{"formula": "Cd3ZnSe4", "sg": "P-43m, no. 215", "xc": "r2SCAN+rVV10", "√⟨u²⟩ per Cartesian component for Cd at 298 K [Å]": 0.143, "√⟨u²⟩ per Cartesian component for Zn at 298 K [Å]": 0.133, "√⟨u²⟩ per Cartesian component for Se at 298 K [Å]": 0.123}